Simulation summary

Compound	Space group	Functional	Result
Y4AlGaN6	#12	rev-vdW-DF2	unit cell volume 309.8 Å³; number of atoms in the cell 24; volume per atom 12.91 Å³
EuNi2Cd9	P6/mmm	PBE+U	unit cell volume 267.6 Å³; number of formula units Z 1
BaFe2TiO6	#160	r²SCAN+U	unit cell volume (hexagonal axes) 2947 Å³; number of atoms in the cell 240
Ti3Cu4	#139	PET-OMat-S (machine-learned potential)	unit-cell volume 195.5 Å³; number of formula units Z 2; volume per atom 13.96 Å³
ordered MgTe0.5S0.5	#8	PET-OMAD-S (machine-learned potential)	conventional cell volume (16 atoms) 438.6 Å³; volume per atom 27.42 Å³
La2Mg3Cd	#194	r²SCAN	unit-cell volume 327.8 Å³; number of formula units Z 2
SrPt2Sn2	#12	r²SCAN	cell volume (Z = 2) 240.0 Å³; volume per atom 24.00 Å³
Ta2O4ICl	#12	r²SCAN+rVV10	unit-cell volume (32 atoms) 572.5 Å³
YRh4P3	#123	LDA	cell volume 115.3 Å³; number of atoms in the cell 8
HfSn2S6	#12	PET-OMAD-S+D3(BJ) (machine-learned potential)	unit cell volume (18 atoms) 377.3 Å³
TmNi2P2	#139	GGA-PBEsol	cell volume (10 atoms) 134.5 Å³
Ta3Co5	#65	r²SCAN	cell volume V 206.6 Å³; number of formula units Z 2